DFT results

According to r2SCAN with HSE06 band edges, O vacancy in MgO2 [Pa-3] (in equilibrium with the phases into which the crystal would decompose) has a formation energy with Fermi level at valence band top (charge 0) of 1.04 eV, a formation energy with Fermi level at valence band top (charge -1) of 4.29 eV and a formation energy with Fermi level at valence band top (charge -2) of 8.59 eV.

At the r2SCAN+rVV10 with HSE06 band edges level, a missing strontium atom (VSr) in As₄Si₂Sr₃ [C2/c] (site 4e at 0 0.06 0.25, in the growth that favours it most) (remark: further charges may be stable) shows a formation energy with Fermi level at valence band top (charge +2) of 3.24 eV, a formation energy with Fermi level at valence band top (charge +1) of 2.68 eV, a formation energy with Fermi level at valence band top (charge 0) of 2.84 eV and a formation energy with Fermi level at valence band top (charge -2) of 3.44 eV.

According to r2SCAN with HSE06 band edges, a zirconium interstitial (Zrᵢ) in La₂O₇Zr₂ [Fd3̄m] (in the growth that favours it most) (remark: further charges may be stable) has a formation energy with Fermi level at valence band top (charge -2) of 12.40 eV.

According to r2SCAN with HSE06 band edges, cobalt substituting for molybdenum (CoMo) in double perovskite CaMoO₆Sr₂ (in the growth that favours it most) has a formation energy with Fermi level at valence band top (charge 0) of 2.51 eV, a formation energy with Fermi level at valence band top (charge -1) of 3.83 eV, a formation energy with Fermi level at valence band top (charge -2) of 6.01 eV and a formation energy with Fermi level at valence band top (charge -3) of 9.22 eV.

According to r2SCAN with HSE06 band edges, the hydrogen interstitial (Hᵢ) in ilmenite-type GeMgO₃ [R3̄] (in the growth that favours it most) has a formation energy with Fermi level at valence band top (charge +1) of -2.04 eV and a formation energy with Fermi level at valence band top (charge -1) of 8.49 eV.

According to r2SCAN with HSE06 band edges, interstitial Zn in ZrO2 [P42/nmc] (in the growth that favours it most) (remark: further charges may be stable) has a formation energy with Fermi level at valence band top (charge +2) of -3.70 eV and a formation energy with Fermi level at valence band top (charge 0) of 6.16 eV.

At the r2SCAN+rVV10 with HSE06 band edges level, a missing magnesium atom (VMg) in ordered Mg₀.₂Cd₀.₈Te [I4̄m2] (in the growth that favours it most) (remark: further charges may be stable) shows a formation energy with Fermi level at valence band top (charge +2) of 1.80 eV, a formation energy with Fermi level at valence band top (charge 0) of 2.18 eV, a formation energy with Fermi level at valence band top (charge -1) of 2.42 eV and a formation energy with Fermi level at valence band top (charge -2) of 3.16 eV.

At the r2SCAN+rVV10 with HSE06 band edges level, the hydrogen interstitial (Hᵢ) in Mg₄Se₆Sn [Cc] (in the growth that favours it most) shows a formation energy with Fermi level at valence band top (charge +1) of -0.06 eV and a formation energy with Fermi level at valence band top (charge -1) of 3.52 eV.

According to r2SCAN with HSE06 band edges, fluorine substituting for oxygen (FO) in thortveitite (O₇Sc₂Si₂) (site 8j at 0.24 0.16 0.21, in the growth that favours it most) has a formation energy with Fermi level at valence band top (charge +1) of -3.23 eV, a formation energy with Fermi level at valence band top (charge 0) of 1.93 eV and a formation energy with Fermi level at valence band top (charge -1) of 7.24 eV.

According to r2SCAN with HSE06 band edges, a missing oxygen atom (VO) in Ca₂O₄Sn [Pbam] (site 4g at 0.23 0.05 0, in the growth that favours it most) (remark: further charges may be stable) has a formation energy with Fermi level at valence band top (charge +2) of -3.79 eV, a formation energy with Fermi level at valence band top (charge +1) of -1.01 eV and a formation energy with Fermi level at valence band top (charge 0) of 2.04 eV.

At the r2SCAN with HSE06 band edges level, a missing copper atom (VCu) in AlCuS₄Zn₂ [I4̄2m] (in the growth that favours it most) shows a formation energy with Fermi level at valence band top (charge +1) of 1.86 eV, a formation energy with Fermi level at valence band top (charge 0) of 1.09 eV and a formation energy with Fermi level at valence band top (charge -1) of 1.27 eV.

At the r2SCAN+rVV10 with HSE06 band edges level, N on As's site in Sr3SnAs4 [Pnma] (site 4c at 0.18 0.25 0.79, in the growth that favours it most) shows a formation energy with Fermi level at valence band top (charge 0) of 1.57 eV.

At the r2SCAN with HSE06 band edges level, arsenic substituting for sulfur (AsS) in Ag₃LaP₂S₈ [C2/c] (site 8f at 0.13 0.05 0.02, in the growth that favours it most) shows a formation energy with Fermi level at valence band top (charge 0) of 1.02 eV and a formation energy with Fermi level at valence band top (charge -1) of 2.41 eV.

At the r2SCAN with HSE06 band edges level, indium substituting for silicon (InSi) in orthorhombic BaSi₂ (site 4c at 0.41 0.25 0.59, in the growth that favours it most) shows a formation energy with Fermi level at valence band top (charge -1) of 1.60 eV.

At the r2SCAN+rVV10 with HSE06 band edges level, the hydrogen interstitial (Hᵢ) in beta-GeSe₂ (in the growth that favours it most) shows a formation energy with Fermi level at valence band top (charge +1) of 0.23 eV and a formation energy with Fermi level at valence band top (charge -1) of 3.31 eV.

At the r2SCAN with HSE06 band edges level, the copper interstitial (Cuᵢ) in O₉S₂Zn₃ [P2₁/m] (in the growth that favours it most) (remark: further charges may be stable) shows a formation energy with Fermi level at valence band top (charge +2) of -3.38 eV, a formation energy with Fermi level at valence band top (charge +1) of -1.37 eV, a formation energy with Fermi level at valence band top (charge 0) of 3.31 eV and a formation energy with Fermi level at valence band top (charge -1) of 7.14 eV.